{"compound": "Ti4CoCu", "space_group": "P4/mmm", "system": "-0.5% biaxial strain in the (110) plane", "method": "PBEsol+DMFT", "Sommerfeld coefficient γ [mJ/(mol K²)]": 13.344}
{"compound": "MgTi2TaO6", "space_group": "R3", "system": "-1.6% (0001) biaxial strain", "method": "PBEsol+DMFT", "Sommerfeld coefficient γ [mJ/(mol K²)]": 18.64}